- cubic BiAuCaSr in F4̄3m, #216: DFT-r2SCAN unit cell volume 470.9 Å³, number of formula units Z 4
- wurtzite ZnS in P63mc: DFT-r2SCAN cell volume V 78.35 Å³, number of formula units Z 2
- monoclinic Sc₆Sb₄SeS in C2, #5: DFT-PBEsol unit cell volume 538.4 Å³, number of atoms in the cell 24
- rhombohedral Sc₇Si₃ in R3̄, #148: DFT-r2SCAN cell volume V (hexagonal axes, Z = 24) 4994 Å³
- KNpGeBr6 in P-31c: r²SCAN+U cell volume 668.5 Å³, number of atoms in the cell 18, volume per atom 37.14 Å³
- orthorhombic CrC₃O₆ in Cmcm, #63: r²SCAN+U+rVV10 cell volume 638.4 Å³, number of formula units Z 4, volume per atom 15.96 Å³
- orthorhombic InLi₅O₄ in Fmmm, #69: DFT-r2SCAN unit-cell volume 812.0 Å³, number of formula units Z 8
- tetragonal La₈SiAs₅ in I4̄, #82: r²SCAN+rVV10 cell volume V 778.7 Å³, number of formula units Z 2
- hexagonal GaZnDy in P6₃/mmc, #194: DFT-r2SCAN unit cell volume (12 atoms) 238.1 Å³
- hexagonal Al₃Ga₂B₃N₈ in P6̄m2, #187: rev-vdW-DF2 cell volume 213.7 Å³, number of atoms in the cell 16
- T2-Mo₅B₂Si: DFT (LDA) conventional cell volume (Z = 4) 389.9 Å³
- hexagonal Mo₃Zr₃P₂N in P6̄2m, #189: DFT-r2SCAN conventional cell volume (9 atoms) 134.7 Å³
- tetragonal HfAl₂BaO₆ in I4̄2m, #121: MACE-MPA-0 (machine-learned potential) unit cell volume (Z = 2) 222.3 Å³, volume per atom 11.11 Å³
- AgPSe2 in P212121: r²SCAN+rVV10 cell volume (16 atoms) 408.3 Å³
- monoclinic Cu₃Zr₆P₈ in Pm, #6: DFT-r2SCAN unit cell volume (17 atoms) 298.2 Å³, volume per atom 17.54 Å³
- SrGa2Al2 in C2/m: DFT-PBEsol unit cell volume (20 atoms) 427.7 Å³
- monoclinic Mo₃LiO₈ in C2/m, #12: DFT-r2SCAN unit-cell volume (24 atoms) 325.7 Å³
- orthorhombic WTi₃ in Cmcm, #63: DFT-HSE06 (remark: doubtful: it relaxed to a cell whose proportions differ from the given one's by over 8%) unit cell volume (16 atoms) 265.5 Å³
- tetragonal Cu₄PtRuMg₂ in I4/mmm, #139: MS-B86bl cell volume V (16 atoms) 216.2 Å³, volume per atom 13.51 Å³
- Ba4Pd5Rh3Cd4 in Cm: DFT-r2SCAN unit-cell volume 815.8 Å³, number of formula units Z 2
- rhombohedral Ta₂TiSc₂N₅ in R3̄m, #166: DFT-r2SCAN unit-cell volume (hexagonal axes) 316.5 Å³, number of formula units Z 3
- orthorhombic Zr₃Pb₂SrF₁₈ in Immm, #71: DFT-r2SCAN volume of the unit cell (Z = 2) 1064 Å³, volume per atom 22.17 Å³
- cubic Pb₃MgSe₄ in P4̄3m, #215: DFT-PBEsol volume of the unit cell 283.7 Å³, number of formula units Z 1
- tetragonal HgMgSe₂ in I4̄2d, #122: DFT-HSE06 unit-cell volume 445.1 Å³, number of formula units Z 4